DFT results

Crystal	Space group	System	Method	Remark	Result
triclinic La2W2O9	-	electrons as charge carriers	r2SCAN+SOC	The electrons are so heavy that they may hop rather than move in bands, which the calculation assumes	900 K Seebeck coefficient when doped to 1e+18 carriers per cubic centimeter -743 μV K⁻¹; 900 K Seebeck coefficient when doped to 1e+19 carriers per cubic centimeter -544 μV K⁻¹; 900 K Seebeck coefficient when doped to 1e+20 carriers per cubic centimeter -345 μV K⁻¹; 900 K Seebeck coefficient when doped to 1e+21 carriers per cubic centimeter -139 μV K⁻¹
NaCd4P3	#166	hole-type charge carriers	r2SCAN+SOC	The undoped crystal's own electrons and holes change the coefficient by 10 μV/K or more up to 10¹⁸ per cm³ at 600 K and up to 10¹⁹ at 900 K, and the second set's often at heavier doping and lower temperature too. Those values, of which some even have their sign reversed, hang on the gap, and on giving electrons and holes the same relaxation time. r2SCAN usually makes a gap too narrow. HSE06 gives these bands a gap of 0.65 eV	900 K Seebeck coefficient when doped to 1e+18 carriers per cubic centimeter -132 μV K⁻¹; 900 K Seebeck coefficient when doped to 1e+19 carriers per cubic centimeter 269 μV K⁻¹; 900 K Seebeck coefficient when doped to 1e+20 carriers per cubic centimeter 246 μV K⁻¹; 900 K Seebeck coefficient when doped to 1e+21 carriers per cubic centimeter 108 μV K⁻¹
KNa2AuO2	#58	electrons as charge carriers	HSE06+SOC	-	900 K Seebeck coefficient when doped to 1e+18 carriers per cubic centimeter -762 μV K⁻¹; 900 K Seebeck coefficient when doped to 1e+19 carriers per cubic centimeter -563 μV K⁻¹; 900 K Seebeck coefficient when doped to 1e+20 carriers per cubic centimeter -366 μV K⁻¹; 900 K Seebeck coefficient when doped to 1e+21 carriers per cubic centimeter -173 μV K⁻¹
Ca2Bi	#139	hole-type charge carriers	r2SCAN+SOC	The undoped crystal's own electrons and holes change the coefficient by 10 μV/K or more up to 10¹⁹ per cm³ at 300 K, up to 10²⁰ at 600 K and up to 10²¹ at 900 K, and the second set's often at heavier doping and lower temperature too. Those values, of which some even have their sign reversed, hang on the gap, and on giving electrons and holes the same relaxation time. r2SCAN usually makes a gap too narrow. HSE06 gives these bands a gap of 0.44 eV	900 K Seebeck coefficient when doped to 1e+18 carriers per cubic centimeter -101 μV K⁻¹; 900 K Seebeck coefficient when doped to 1e+19 carriers per cubic centimeter -99 μV K⁻¹; 900 K Seebeck coefficient when doped to 1e+20 carriers per cubic centimeter -69 μV K⁻¹; 900 K Seebeck coefficient when doped to 1e+21 carriers per cubic centimeter 102 μV K⁻¹
Ag2In2SeS3	C2	electrons	r2SCAN+SOC	The undoped crystal's own electrons and holes change the coefficient by 10 μV/K or more up to 10¹⁸ per cm³ at 900 K, and the second set's often at heavier doping and lower temperature too. Those values hang on the gap, and on giving electrons and holes the same relaxation time. r2SCAN usually makes a gap too narrow. HSE06 gives these bands a gap of 1.36 eV	900 K Seebeck coefficient when doped to 1e+18 carriers per cubic centimeter -355 μV K⁻¹; 900 K Seebeck coefficient when doped to 1e+19 carriers per cubic centimeter -198 μV K⁻¹; 900 K Seebeck coefficient when doped to 1e+20 carriers per cubic centimeter -74 μV K⁻¹
CsCdAuS2	Cmme	holes	HSE06+SOC	-	900 K Seebeck coefficient when doped to 1e+18 carriers per cubic centimeter 710 μV K⁻¹; 900 K Seebeck coefficient when doped to 1e+19 carriers per cubic centimeter 512 μV K⁻¹; 900 K Seebeck coefficient when doped to 1e+20 carriers per cubic centimeter 318 μV K⁻¹; 900 K Seebeck coefficient when doped to 1e+21 carriers per cubic centimeter 143 μV K⁻¹
lithium cadmium borate (LiCdBO3)	#2	electrons as charge carriers	HSE06+SOC	-	900 K Seebeck coefficient when doped to 1e+18 carriers per cubic centimeter -544 μV K⁻¹; 900 K Seebeck coefficient when doped to 1e+19 carriers per cubic centimeter -347 μV K⁻¹; 900 K Seebeck coefficient when doped to 1e+20 carriers per cubic centimeter -163 μV K⁻¹
sodium stannate trihydrate (Na2Sn(OH)6)	#148	hole-type charge carriers	HSE06+SOC	The holes are so heavy that they may hop rather than move in bands, which the calculation assumes	900 K Seebeck coefficient when doped to 1e+18 carriers per cubic centimeter 876 μV K⁻¹; 900 K Seebeck coefficient when doped to 1e+19 carriers per cubic centimeter 678 μV K⁻¹; 900 K Seebeck coefficient when doped to 1e+20 carriers per cubic centimeter 480 μV K⁻¹; 900 K Seebeck coefficient when doped to 1e+21 carriers per cubic centimeter 282 μV K⁻¹
La2Si2O7	C2/m	holes	r2SCAN+SOC	-	900 K Seebeck coefficient when doped to 1e+18 carriers per cubic centimeter 845 μV K⁻¹; 900 K Seebeck coefficient when doped to 1e+19 carriers per cubic centimeter 647 μV K⁻¹; 900 K Seebeck coefficient when doped to 1e+20 carriers per cubic centimeter 449 μV K⁻¹; 900 K Seebeck coefficient when doped to 1e+21 carriers per cubic centimeter 254 μV K⁻¹
thallium lead iodide (TlPbI3)	#63	electrons as charge carriers	r2SCAN+SOC	-	900 K Seebeck coefficient when doped to 1e+18 carriers per cubic centimeter -525 μV K⁻¹; 900 K Seebeck coefficient when doped to 1e+19 carriers per cubic centimeter -330 μV K⁻¹; 900 K Seebeck coefficient when doped to 1e+20 carriers per cubic centimeter -163 μV K⁻¹; 900 K Seebeck coefficient when doped to 1e+21 carriers per cubic centimeter -87 μV K⁻¹
chalcopyrite BeGeN2	-	hole-type charge carriers	r2SCAN+SOC	-	900 K Seebeck coefficient when doped to 1e+18 carriers per cubic centimeter 774 μV K⁻¹; 900 K Seebeck coefficient when doped to 1e+19 carriers per cubic centimeter 575 μV K⁻¹; 900 K Seebeck coefficient when doped to 1e+20 carriers per cubic centimeter 378 μV K⁻¹; 900 K Seebeck coefficient when doped to 1e+21 carriers per cubic centimeter 191 μV K⁻¹
Ag3NbS4	#215	electrons as charge carriers	HSE06+SOC	-	900 K Seebeck coefficient when doped to 1e+18 carriers per cubic centimeter -758 μV K⁻¹; 900 K Seebeck coefficient when doped to 1e+19 carriers per cubic centimeter -559 μV K⁻¹; 900 K Seebeck coefficient when doped to 1e+20 carriers per cubic centimeter -362 μV K⁻¹; 900 K Seebeck coefficient when doped to 1e+21 carriers per cubic centimeter -167 μV K⁻¹
Ag3NbSe2S2	#35	hole-type charge carriers	HSE06+SOC	-	900 K Seebeck coefficient when doped to 1e+18 carriers per cubic centimeter 712 μV K⁻¹; 900 K Seebeck coefficient when doped to 1e+19 carriers per cubic centimeter 514 μV K⁻¹; 900 K Seebeck coefficient when doped to 1e+20 carriers per cubic centimeter 321 μV K⁻¹; 900 K Seebeck coefficient when doped to 1e+21 carriers per cubic centimeter 146 μV K⁻¹
alpha-Sn2P2O7	P21/c	electrons	HSE06+SOC	-	900 K Seebeck coefficient when doped to 1e+18 carriers per cubic centimeter -689 μV K⁻¹; 900 K Seebeck coefficient when doped to 1e+19 carriers per cubic centimeter -491 μV K⁻¹; 900 K Seebeck coefficient when doped to 1e+20 carriers per cubic centimeter -296 μV K⁻¹; 900 K Seebeck coefficient when doped to 1e+21 carriers per cubic centimeter -119 μV K⁻¹
thallium gallium diselenide (TlGaSe2)	#140	hole-type charge carriers	r2SCAN+SOC	The undoped crystal's own electrons and holes change the coefficient by 10 μV/K or more up to 10¹⁸ per cm³ at 600 K and up to 10¹⁹ at 900 K, and the second set's often at heavier doping and lower temperature too. Those values hang on the gap, and on giving electrons and holes the same relaxation time. r2SCAN usually makes a gap too narrow. HSE06 gives these bands a gap of 0.73 eV	900 K Seebeck coefficient when doped to 1e+18 carriers per cubic centimeter 13 μV K⁻¹; 900 K Seebeck coefficient when doped to 1e+19 carriers per cubic centimeter 355 μV K⁻¹; 900 K Seebeck coefficient when doped to 1e+20 carriers per cubic centimeter 222 μV K⁻¹; 900 K Seebeck coefficient when doped to 1e+21 carriers per cubic centimeter 69 μV K⁻¹
molybdenum dinitride (MoN2)	#187	electrons as charge carriers	HSE06+SOC	-	900 K Seebeck coefficient when doped to 1e+18 carriers per cubic centimeter -659 μV K⁻¹; 900 K Seebeck coefficient when doped to 1e+19 carriers per cubic centimeter -465 μV K⁻¹; 900 K Seebeck coefficient when doped to 1e+20 carriers per cubic centimeter -276 μV K⁻¹; 900 K Seebeck coefficient when doped to 1e+21 carriers per cubic centimeter -145 μV K⁻¹
Ga4SnS7	#7	hole-type charge carriers	HSE06+SOC	-	900 K Seebeck coefficient when doped to 1e+18 carriers per cubic centimeter 712 μV K⁻¹; 900 K Seebeck coefficient when doped to 1e+19 carriers per cubic centimeter 514 μV K⁻¹; 900 K Seebeck coefficient when doped to 1e+20 carriers per cubic centimeter 317 μV K⁻¹; 900 K Seebeck coefficient when doped to 1e+21 carriers per cubic centimeter 129 μV K⁻¹
Cs3VO(CO3)(O2)2	#8	hole-type charge carriers	HSE06+SOC	The holes are so heavy that they may hop rather than move in bands, which the calculation assumes	900 K Seebeck coefficient when doped to 1e+18 carriers per cubic centimeter 790 μV K⁻¹; 900 K Seebeck coefficient when doped to 1e+19 carriers per cubic centimeter 592 μV K⁻¹; 900 K Seebeck coefficient when doped to 1e+20 carriers per cubic centimeter 393 μV K⁻¹; 900 K Seebeck coefficient when doped to 1e+21 carriers per cubic centimeter 187 μV K⁻¹
BaCl2·2H2O	#14	electrons as charge carriers	HSE06+SOC	-	900 K Seebeck coefficient when doped to 1e+18 carriers per cubic centimeter -520 μV K⁻¹; 900 K Seebeck coefficient when doped to 1e+19 carriers per cubic centimeter -324 μV K⁻¹; 900 K Seebeck coefficient when doped to 1e+20 carriers per cubic centimeter -145 μV K⁻¹
Cd2TeS	#160	hole-type charge carriers	HSE06+SOC	-	900 K Seebeck coefficient when doped to 1e+18 carriers per cubic centimeter 204 μV K⁻¹; 900 K Seebeck coefficient when doped to 1e+19 carriers per cubic centimeter 358 μV K⁻¹; 900 K Seebeck coefficient when doped to 1e+20 carriers per cubic centimeter 179 μV K⁻¹; 900 K Seebeck coefficient when doped to 1e+21 carriers per cubic centimeter 61 μV K⁻¹
CuPtGaO4	#74	hole-type charge carriers	HSE06+SOC	-	900 K Seebeck coefficient when doped to 1e+18 carriers per cubic centimeter 819 μV K⁻¹; 900 K Seebeck coefficient when doped to 1e+19 carriers per cubic centimeter 667 μV K⁻¹; 900 K Seebeck coefficient when doped to 1e+20 carriers per cubic centimeter 469 μV K⁻¹; 900 K Seebeck coefficient when doped to 1e+21 carriers per cubic centimeter 274 μV K⁻¹
Tb2MgGe2	#127	electrons as charge carriers	r2SCAN+SOC	The undoped crystal's own electrons and holes change the coefficient by 10 μV/K or more up to 10²¹ per cm³ at 300 K, up to 10²¹ at 600 K and up to 10²¹ at 900 K, and the second set's often at heavier doping and lower temperature too. Those values, of which some even have their sign reversed, hang on the overlap, and on giving electrons and holes the same relaxation time. r2SCAN can close a real gap. In the DFT code and without spin-orbit coupling, HSE06 gives these bands no gap	900 K Seebeck coefficient when doped to 1e+18 carriers per cubic centimeter 6 μV K⁻¹; 900 K Seebeck coefficient when doped to 1e+19 carriers per cubic centimeter 6 μV K⁻¹; 900 K Seebeck coefficient when doped to 1e+20 carriers per cubic centimeter 6 μV K⁻¹; 900 K Seebeck coefficient when doped to 1e+21 carriers per cubic centimeter 7 μV K⁻¹
chalcopyrite zinc germanium phosphide	#122	hole-type charge carriers	HSE06+SOC	-	900 K Seebeck coefficient when doped to 1e+18 carriers per cubic centimeter 670 μV K⁻¹; 900 K Seebeck coefficient when doped to 1e+19 carriers per cubic centimeter 472 μV K⁻¹; 900 K Seebeck coefficient when doped to 1e+20 carriers per cubic centimeter 280 μV K⁻¹; 900 K Seebeck coefficient when doped to 1e+21 carriers per cubic centimeter 115 μV K⁻¹
Ca3Sn2O7	#63	hole-type charge carriers	r2SCAN+SOC	-	900 K Seebeck coefficient when doped to 1e+18 carriers per cubic centimeter 813 μV K⁻¹; 900 K Seebeck coefficient when doped to 1e+19 carriers per cubic centimeter 615 μV K⁻¹; 900 K Seebeck coefficient when doped to 1e+20 carriers per cubic centimeter 417 μV K⁻¹; 900 K Seebeck coefficient when doped to 1e+21 carriers per cubic centimeter 227 μV K⁻¹
BaYCuS3	#63	hole-type charge carriers	r2SCAN+SOC	-	900 K Seebeck coefficient when doped to 1e+18 carriers per cubic centimeter 726 μV K⁻¹; 900 K Seebeck coefficient when doped to 1e+19 carriers per cubic centimeter 530 μV K⁻¹; 900 K Seebeck coefficient when doped to 1e+20 carriers per cubic centimeter 336 μV K⁻¹; 900 K Seebeck coefficient when doped to 1e+21 carriers per cubic centimeter 161 μV K⁻¹
MgZnS2	#115	hole-type charge carriers	HSE06+SOC	-	900 K Seebeck coefficient when doped to 1e+18 carriers per cubic centimeter 785 μV K⁻¹; 900 K Seebeck coefficient when doped to 1e+19 carriers per cubic centimeter 587 μV K⁻¹; 900 K Seebeck coefficient when doped to 1e+20 carriers per cubic centimeter 390 μV K⁻¹; 900 K Seebeck coefficient when doped to 1e+21 carriers per cubic centimeter 201 μV K⁻¹
Ag2CuAsO4	#1	electrons as charge carriers	HSE06+SOC	-	900 K Seebeck coefficient when doped to 1e+18 carriers per cubic centimeter -555 μV K⁻¹; 900 K Seebeck coefficient when doped to 1e+19 carriers per cubic centimeter -380 μV K⁻¹; 900 K Seebeck coefficient when doped to 1e+20 carriers per cubic centimeter -191 μV K⁻¹
Cs3PdH5	#127	electrons as charge carriers	HSE06+SOC	-	900 K Seebeck coefficient when doped to 1e+18 carriers per cubic centimeter -703 μV K⁻¹; 900 K Seebeck coefficient when doped to 1e+19 carriers per cubic centimeter -505 μV K⁻¹; 900 K Seebeck coefficient when doped to 1e+20 carriers per cubic centimeter -309 μV K⁻¹; 900 K Seebeck coefficient when doped to 1e+21 carriers per cubic centimeter -133 μV K⁻¹
niobium oxytribromide (NbOBr3)	#113	hole-type charge carriers	HSE06+SOC	-	900 K Seebeck coefficient when doped to 1e+18 carriers per cubic centimeter 801 μV K⁻¹; 900 K Seebeck coefficient when doped to 1e+19 carriers per cubic centimeter 603 μV K⁻¹; 900 K Seebeck coefficient when doped to 1e+20 carriers per cubic centimeter 405 μV K⁻¹; 900 K Seebeck coefficient when doped to 1e+21 carriers per cubic centimeter 210 μV K⁻¹